PET-OMat-S (machine-learned potential) gives CoAg3Al3 (space group R3m) an E<sub>form</sub> of 0.00 eV per atom.

LDA gives Cu<sub>3</sub>AsSeS<sub>3</sub> (space group R3m) an E<sub>form</sub> of -0.29 eV per atom.

r²SCAN predicts that ZrVAl (space group Amm2) has an E<sub>form</sub> of -0.33 eV per atom.

r²SCAN gives Ti<sub>4</sub>GeSiC<sub>2</sub> (space group P-6m2) an E<sub>form</sub> of -0.87 eV per atom.

r²SCAN gives Zn8SeS3Te4 (space group C2) an E<sub>form</sub> of -0.72 eV per atom.

r²SCAN predicts that UNbB<sub>4</sub> (space group P6/mmm) has an E<sub>form</sub> of -0.78 eV per atom.

r2SCAN-L predicts that SrNiRuGe<sub>2</sub> (space group I-4m2) has an E<sub>form</sub> of -0.51 eV per atom.

MS-PBEl gives Cu2HgGeSTe2Se (space group Cm) (remark: doubtful: it includes the strain energy of another functional's geometry) an E<sub>form</sub> of -0.13 eV per atom.

r²SCAN gives TiPdAl<sub>5</sub> (space group P4/mmm) an E<sub>form</sub> of -0.48 eV per atom.

r²SCAN gives BiIn<sub>2</sub>MoO<sub>8</sub> (space group Cmmm) an E<sub>form</sub> of -1.69 eV per atom.

r2SCAN+rVV10 predicts that KYS<sub>2</sub> (space group R-3m) has an E<sub>form</sub> of -2.21 eV per atom.

PET-OMat-S (machine-learned potential) gives Ca2Zn3CdSe2Te4 (space group C2) an E<sub>form</sub> of -0.84 eV per atom.